Computed values

Within r²SCAN, a nearest-neighbor Zn(Ga)–Si(Ga) pair in wurtzite GaN is found to have a pair binding energy ((Si(Ga)-Zn(Ga))⁰ formed from Si(Ga)¹⁺ + Zn(Ga)¹⁻, energy cost of separating the pair) of 0.55 eV.